Simulation summary

When Cu2Se3O6 (space group P-1) is calculated with r²SCAN+rVV10 shifted to the HSE06 gap, the n at 589 nm along the indicatrix axis 36° from the crystallographic c axis is 1.94, the principal refractive index at 589 nm approximately along b* is 2.46 and the index of refraction at 589 nm along a principal axis tilted 35° from a is 2.72. We ran DD-RSH-CAM on a tin dopant on a bismuth site in Ac2BiRb3S6 (space group C2/m) and found that its ε(+/−) − E_v is 1.99 eV and its E_c − ε(+/−) is 2.35 eV. We ran r²SCAN on In3Pd2 (space group P-3m1) and found that its high-energy cut-off of the phonon spectrum is 24 meV. We ran r²SCAN on Bi2PtO4 (space group P4/ncc) and found that its DOS(E_F) (with SOC) is 0.17 per eV per atom. We ran r²SCAN+rVV10 on LiTeI4 (space group Cccm) and found that its reflectance at 450 nm is 39 %, its reflectance at 550 nm is 52 %, its reflectance at 633 nm is 53 % and its reflectance at 650 nm is 53 %. When CsORb (space group F-43m) is calculated with LDA, the lowest zone-centre optic mode frequency (negative when imaginary) is 109.6 cm^-1. When Ag2Mg8Ni (space group C2/m) is calculated with r²SCAN, the ratio of absorption cross-section to particle volume for a small sphere suspended in water at wavelengths of 400 to 700 nm is 11 μm²/μm³ and the ratio of absorption cross-section to particle volume for a small sphere suspended in water at wavelengths of 700 to 1350 nm is 3.7 μm²/μm³. We ran r²SCAN+rVV10 on the (110) surface of Mg3HgSe4 (space group Pmn21) (ending in MgSe over MgSe and MgSe) and found that its directionally averaged tensile surface stress is 0.3 N/m. We ran r²SCAN+rVV10 on Pd(BF4)F (space group P4/n) and found that its E_f is -2.34 eV/atom. When Br2Cl6Hf (space group C2/c) is calculated with r²SCAN, the band gap E_g neglecting spin-orbit coupling (r2SCAN) is 2.49 eV. When Pt5Cu2Si (space group Pbam) is calculated with r²SCAN, the Bader partial charge averaged over Pt sites is -0.49 e, the Bader partial charge averaged over Cu sites is 0.45 e and the Bader partial charge averaged over Si sites is 1.53 e. We ran r²SCAN on CaCu2O20Si8 (space group P-421c) and found that its zz component of the Ca electric-field-gradient tensor in its principal axis system is -0.95 ×10²¹ V/m², its quadrupole asymmetry parameter for calcium is 0.00, its magnitude of C_Q(Ca) is 0.942 MHz, its maximum calcium nuclear quadrupole resonance (NQR) frequency is 0.202 MHz, its zz component of the Cu electric-field-gradient tensor in its principal axis system is -14.6 ×10²¹ V/m² and its quadrupole asymmetry parameter for copper is 0.15. We ran r²SCAN on Ga2Pt8V (space group C2/m) and found that its V spin moment magnitude (with SOC) is 1.24 μB. When Ag2BaSe2 (space group Pnma) is calculated with r²SCAN+rVV10, the mean onsite force constant of the silver atoms is 55 N/m, the mean onsite force constant of the barium atoms is 53 N/m and the mean onsite force constant of the selenium atoms is 86 N/m. When a neutral Ag vacancy in Pd3AgZn (space group C2/m) (30-atom cell) is calculated with GGA-PBEsol, the density of electronic states g(E) within roughly 0.4 eV on either side of the Fermi level is 0.557 states/eV per atom. We ran MS1 on CTi3 (space group Immm) and found that its calculated band gap is 0.00 eV. We ran r²SCAN on Eu2InO7Sb (space group Imma) and found that its effective mass of electrons is 9.20 m₀. We ran HSE06 on TlHgMnCl5 (space group C2/c) and found that its calculated minimum vertical gap between the valence and conduction bands is 3.25 eV and its calculated band-gap energy (incl. SOC) is 3.11 eV. When diffusion of interstitial barium in Ba4HfO12Ti3 (space group I4mm) (ion charge: 2, path: the easiest) is calculated with r²SCAN on a learned potential's paths, the migration barrier is 0.11 eV. When B4PoO8 (space group C2/c) is calculated with r²SCAN shifted to the HSE06 gap + spin-orbit coupling, the n_b(589 nm) is 1.97, the index of refraction at 589 nm along a principal axis tilted 28° from a is 2.03 and the n at 589 nm along the indicatrix axis 53° from the crystallographic c axis is 2.09. We ran r²SCAN+rVV10 on MoPdRb2S4 (space group Fddd) and found that its magnitude of C_Q(Mo) is 4.60 MHz, its maximum molybdenum nuclear quadrupole resonance (NQR) frequency is 1.38 MHz, its zz component of the S electric-field-gradient tensor in its principal axis system is -4.42 ×10²¹ V/m², its quadrupole asymmetry parameter for sulfur is 0.61, its magnitude of C_Q(S) is 7.42 MHz and its maximum sulfur nuclear quadrupole resonance (NQR) frequency is 3.93 MHz. We ran HISS+SOC on CGaTa2 MAX phase (space group P63/mmc) (+2.4% biaxial strain in the (0001) plane) and found that its density of electronic states g(E) within roughly 0.2 eV on either side of the Fermi level is 0.348 states/eV per atom, its strain energy is 16.04 meV atom⁻¹ and its mean in-plane stress σ_∥ (positive = tensile) is 7.236 GPa. We ran a learned potential, Reuss's bound at 300 K, on a structure that the potential relaxed and DFT didn't on Ca4MnO8Ti (space group P-1) and found that its Reuss-averaged bulk modulus B_R at 300 K (ML potential) is 147.9 GPa. When Cl6CsMnSc (space group P312) is calculated with HSE06, the E_f is -2.08 eV/atom. We ran HSE06 + spin-orbit coupling on electrons in InO9V3 (space group C2/c) and found that its maximum power factor divided by relaxation time at 300 K is 7.4 ×10¹⁰ W/(m K² s), its maximum power factor divided by relaxation time at 600 K is 9.0 ×10¹⁰ W/(m K² s) and its maximum power factor divided by relaxation time at 900 K is 9.3 ×10¹⁰ W/(m K² s). When B6Mg2Nb (space group P6/mmm) is calculated with anisotropic Eliashberg theory in r²SCAN, the T_c (anisotropic Eliashberg, r2SCAN) is 45.7 K. We ran HSE06 on Ag2BaO4Sn (space group I222) and found that its E_f is -1.28 eV/atom. When SrHg(110) (Pm-3m) on LaMg(110) (Pm-3m) is calculated with r²SCAN+rVV10, the work of separation per unit area is 1.69 J m⁻², the shortest film–substrate distance is 3.26 Å and the work function of the film minus that of the substrate is -0.382 eV. When CHf2N4 (space group P-3m1) is calculated with r²SCAN, the √⟨u_c²⟩ of Hf at 298 K is 0.061 Å, the root mean square atomic displacement (Hf, ⊥ c, 298 K) is 0.068 Å, the √⟨u_c²⟩ of C at 298 K is 0.068 Å, the root mean square atomic displacement (C, ⊥ c, 298 K) is 0.098 Å, the √⟨u_c²⟩ of N at 298 K is 0.071 Å and the root mean square atomic displacement (N, ⊥ c, 298 K) is 0.102 Å. When S2Y3Zn (space group Cmcm) is calculated with r²SCAN, the net spin moment is 0.00 μB per atom. We ran CAM-B3LYP on BiO6PPb (space group P312) and found that its calculated direct gap E_g,dir is 5.074 eV. We ran r²SCAN on the FO7Ta3(100) surface (space group Cmmm) and found that its surface energy is 0.69 J m⁻².